Ba2Sc2(B2O5)(BO3)2 in C2/c, Zr on Sc's site, site 4c at 0.25 0.25 0, in the growth that favours it most | r2SCAN with HSE06 band edges (remark: further charges may be stable) | E_form at the VBM (q = +1): -3.14 eV | E_form at the VBM (q = 0): 1.25 eV | E_form at the VBM (q = -1): 6.58 eV
Na2Ba2UO2S4 in P-1, F on O's site, in the growth that favours it most | r2SCAN with HSE06 band edges | E_form at the VBM (q = +1): -0.53 eV | E_form at the VBM (q = 0): 0.36 eV
PbFCl-type yttrium fluorosulfide, bromine incorporated on the sulfur sublattice (BrS), in the growth that favours it most | r2SCAN with HSE06 band edges | E_form at the VBM (q = +1): -1.93 eV | E_form at the VBM (q = 0): 0.33 eV
Gd2S3-type yttrium oxide, chlorine incorporated on the oxygen sublattice (ClO), site 4c at 0.03 0.25 0.39, in the growth that favours it most | r2SCAN with HSE06 band edges | E_form at the VBM (q = +1): -1.69 eV | E_form at the VBM (q = 0): 2.57 eV
hexagonal CaAs in P6̄2m, No. 189, silicon incorporated on the arsenic sublattice (SiAs), site 2e at 0 0 0.29, in the growth that favours it most | r2SCAN+rVV10 with HSE06 band edges (remark: further charges may be stable) | E_form at the VBM (q = +2): 2.48 eV | E_form at the VBM (q = +1): 2.02 eV | E_form at the VBM (q = 0): 2.10 eV | E_form at the VBM (q = -1): 2.54 eV
orthorhombic TiCuNaS₃ in Pnma, No. 62, missing copper atom (VCu), in the growth that favours it most | r2SCAN with HSE06 band edges (remark: further charges may be stable) | E_form at the VBM (q = 0): 0.21 eV | E_form at the VBM (q = -1): 0.55 eV
rhombohedral Cd₄MgTe₅ in R3m, No. 160, missing tellurium atom (VTe), site 3a at 0 0 0.55, in the growth that favours it most | r2SCAN+rVV10 with HSE06 band edges (remark: further charges may be stable) | E_form at the VBM (q = +2): 0.15 eV | E_form at the VBM (q = 0): 1.67 eV | E_form at the VBM (q = -1): 3.33 eV | E_form at the VBM (q = -2): 4.81 eV
Tl4SiS4 in Cc, Si vacancy, in the growth that favours it most | r2SCAN+rVV10 with HSE06 band edges (remark: further charges may be stable) | E_form at the VBM (q = +2): -0.67 eV | E_form at the VBM (q = +1): 0.21 eV | E_form at the VBM (q = 0): 0.78 eV | E_form at the VBM (q = -2): 2.96 eV | E_form at the VBM (q = -4): 6.06 eV
C21H14BrClN2 in P-1, S on Cl's site, in equilibrium with the phases into which the crystal would decompose | r2SCAN+rVV10 with HSE06 band edges (remark: Its formation energy is below zero at every Fermi level, so either the crystal takes up this defect in bulk, or a competing phase that would limit it isn't listed) | E_form at the VBM (q = +1): 0.42 eV | E_form at the VBM (q = 0): -0.20 eV | E_form at the VBM (q = -1): 1.99 eV
monoclinic DyNa₃Cl₆ in P2₁/c, No. 14, hydrogen interstitial (Hᵢ), in the growth that favours it most | r2SCAN+rVV10 with HSE06 band edges | E_form at the VBM (q = +1): -1.41 eV | E_form at the VBM (q = 0): 3.02 eV | E_form at the VBM (q = -1): 6.14 eV
monoclinic Ta₂Ca₄O₉ in P2₁/c, No. 14, missing oxygen atom (VO), site 4e at 0.2 0.7 0.63, in the growth that favours it most | r2SCAN with HSE06 band edges | E_form at the VBM (q = +2): -6.27 eV | E_form at the VBM (q = +1): -2.51 eV | E_form at the VBM (q = 0): 1.98 eV | E_form at the VBM (q = -1): 7.20 eV
monoclinic SrZn₂As₂O₈ in P2₁/c, No. 14, silicon incorporated on the arsenic sublattice (SiAs), site 4e at 0.06 0.08 0.75, in the growth that favours it most | r2SCAN with HSE06 band edges (remark: further charges may be stable) | E_form at the VBM (q = +1): 1.82 eV | E_form at the VBM (q = 0): 1.55 eV | E_form at the VBM (q = -1): 3.59 eV
monoclinic HfAgKTe₂Se in P2₁/m, No. 11, fluorine incorporated on the selenium sublattice (FSe), in the growth that favours it most | r2SCAN+rVV10 with HSE06 band edges | E_form at the VBM (q = +1): 1.16 eV | E_form at the VBM (q = 0): 1.74 eV
monoclinic bismuth dioxide (BiO₂) in C2/c, No. 15, chlorine incorporated on the oxygen sublattice (ClO), site 8f at 0.18 0.44 0.66, in equilibrium with the phases into which the crystal would decompose | r2SCAN with HSE06 band edges (remark: further charges may be stable) | E_form at the VBM (q = +1): 0.60 eV | E_form at the VBM (q = -1): 4.88 eV
sulvanite-type NbCu₃Te₄, niobium-on-copper antisite (NbCu), in the growth that favours it most | r2SCAN+rVV10 with HSE06 band edges | E_form at the VBM (q = +2): 1.18 eV | E_form at the VBM (q = +1): 1.27 eV | E_form at the VBM (q = 0): 1.89 eV | E_form at the VBM (q = -1): 3.12 eV | E_form at the VBM (q = -2): 4.92 eV
aluminum nitride (AlN), gold incorporated on the aluminum sublattice (AuAl), in the growth that favours it most | r2SCAN with HSE06 band edges | E_form at the VBM (q = -3): 18.00 eV | E_form at the VBM (q = -4): 23.80 eV
La3Au3Bi4 in I-43d, Au vacancy, in the growth that favours it most | r2SCAN+rVV10 with HSE06 band edges | E_form at the VBM (q = 0): 0.66 eV | E_form at the VBM (q = -1): 0.67 eV
tetragonal barium zirconate (BaZrO₃) in I4/mcm, No. 140, missing oxygen atom (VO), site 4a at 0 0 0.25, in the growth that favours it most | r2SCAN with HSE06 band edges (remark: further charges may be stable) | E_form at the VBM (q = +2): -6.59 eV | E_form at the VBM (q = +1): -3.19 eV | E_form at the VBM (q = 0): 1.06 eV
tetragonal Cd₃HgTe₄ in P4̄m2, No. 115, lithium incorporated on the mercury sublattice (LiHg), in the growth that favours it most | r2SCAN+rVV10 with HSE06 band edges | E_form at the VBM (q = +1): 0.92 eV | E_form at the VBM (q = 0): 0.72 eV | E_form at the VBM (q = -1): 0.75 eV
rhombohedral AlCdSbS in R3m, No. 160, magnesium incorporated on the aluminum sublattice (MgAl), in the growth that favours it most | r2SCAN+rVV10 with HSE06 band edges | E_form at the VBM (q = 0): 2.30 eV | E_form at the VBM (q = -1): 2.35 eV
tetragonal AuLaO in P4/nmm, No. 129, chlorine incorporated on the oxygen sublattice (ClO), in the growth that favours it most | r2SCAN with HSE06 band edges (remark: The perfect crystal gains by a distortion that a defect or a carrier set off in another calculation, so it is probably unstable at 0 K, and these numbers are for the undistorted form) | E_form at the VBM (q = +1): 1.47 eV | E_form at the VBM (q = 0): 1.84 eV
orthorhombic zirconium(IV) nitride, tantalum incorporated on the zirconium sublattice (TaZr), site 4c at 0.07 0.25 0.12, in equilibrium with the phases into which the crystal would decompose | r2SCAN with HSE06 band edges (remark: further charges may be stable) | E_form at the VBM (q = +1): -1.54 eV
tetragonal ZnCdMg₂O₄ in I4̄2m, No. 121, cadmium-on-zinc antisite (CdZn), in the growth that favours it most | r2SCAN with HSE06 band edges (remark: further charges may be stable) | E_form at the VBM (q = 0): 0.45 eV
rhombohedral NdKS₂ in R3̄m, No. 166, barium incorporated on the potassium sublattice (BaK), in the growth that favours it most | r2SCAN+rVV10 with HSE06 band edges | E_form at the VBM (q = +1): -2.60 eV | E_form at the VBM (q = 0): 0.47 eV
AgZnVO4 in I-4, F on O's site, in equilibrium with the phases into which the crystal would decompose | r2SCAN with HSE06 band edges | E_form at the VBM (q = 0): 2.01 eV | E_form at the VBM (q = -1): 5.58 eV
triclinic TaBi₃O₇ in P1̄, No. 2, bismuth interstitial (Biᵢ), in the growth that favours it most | r2SCAN with HSE06 band edges (remark: further charges may be stable) | E_form at the VBM (q = +3): -3.29 eV | E_form at the VBM (q = +1): 1.65 eV | E_form at the VBM (q = 0): 4.73 eV | E_form at the VBM (q = -1): 7.05 eV
trigonal AlSiSe₃ in P3̄1m, No. 162, fluorine incorporated on the selenium sublattice (FSe), in the growth that favours it most | r2SCAN+rVV10 with HSE06 band edges (remark: further charges may be stable) | E_form at the VBM (q = +1): 0.46 eV | E_form at the VBM (q = 0): 1.86 eV | E_form at the VBM (q = -1): 3.15 eV
rhombohedral InY₃O₆ in R3̄, No. 148, hydrogen interstitial (Hᵢ), in the growth that favours it most | r2SCAN with HSE06 band edges | E_form at the VBM (q = +1): -1.72 eV | E_form at the VBM (q = -1): 5.49 eV
monoclinic Mg₃Ba₂F₁₀ in C2/m, No. 12, missing fluorine atom (VF), site 4i at 0.26 0 0.72, in the growth that favours it most | r2SCAN with HSE06 band edges | E_form at the VBM (q = +1): -6.18 eV | E_form at the VBM (q = 0): 1.11 eV | E_form at the VBM (q = -1): 9.48 eV
tetragonal HgMgSi₂P₄ in I4̄, No. 82, aluminum incorporated on the silicon sublattice (AlSi), site 2b at 0 0 0.5, in the growth that favours it most | r2SCAN with HSE06 band edges | E_form at the VBM (q = 0): 1.60 eV | E_form at the VBM (q = -1): 1.76 eV
orthorhombic ZnMgO₂ in Pmc2₁, No. 26, aluminum incorporated on the magnesium sublattice (AlMg), in the growth that favours it most | r2SCAN with HSE06 band edges (remark: further charges may be stable) | E_form at the VBM (q = +1): -3.01 eV | E_form at the VBM (q = 0): 0.77 eV
orthorhombic perovskite strontium zirconate in Pnma, No. 62, praseodymium incorporated on the strontium sublattice (PrSr), in the growth that favours it most | r2SCAN with HSE06 band edges (remark: further charges may be stable) | E_form at the VBM (q = +1): -4.70 eV | E_form at the VBM (q = 0): 0.60 eV